Simulation summary

- ErNi4Cd in F-43m: DFT-r2SCAN high-energy cut-off of the phonon spectrum 38 meV
- As$_2$SSe$_2$ in R$\bar{3}$m, (0001) plane strained biaxially by -1.5%: vdW-DF-cx V/N 22 A^3/atom
- TiNiAu in I4mm: DFT-r2SCAN Drude plasma frequency 3.85 eV, √⟨v_F²⟩ 4.49 ×10⁵ m/s, ρλ 15.8 ×10⁻¹⁶ Ω m², lowest Drude plasma frequency 2.69 eV, maximum plasma energy ħω_p 4.31 eV, ρλ product along the best axis 13.4 ×10⁻¹⁶ Ω m²
- BaCa2WN4 in Pbca: DFT-r2SCAN d$_{NN}$(W–N) 1.86 Å, d$_{NN}$(Ca–N) 2.35 Å, d$_{NN}$(Ba–N) 2.72 Å
- SrCuPuO$_5$ in C2/c: DFT-r2SCAN magnetization 0.097 T, spin polarisation at the Fermi level 100 %
- WMo8 in I4/mmm, +3.6% biaxial strain in the (100) plane: DFT-HSE06 calculated bandgap 0.0 eV
- HgZn$_3$Te$_4$ in Pmn2$_1$, Li$_{Zn}$ center, Wyck. 4b, frac. coords. 0.25 0.34 0.49: r²SCAN+rVV10 with HSE06 band edges E(0/-) - E$_{VBM}$ 0.05 eV, E$_{CBM}$ - E(0/-) 1.59 eV
- MgIn$_3$ in Pm$\bar{3}$m: DFT-r2SCAN transition temperature T$_c$ calculated with μ* set to 0.10 1.7 K, transition temperature T$_c$ calculated with μ* set to 0.16 0.66 K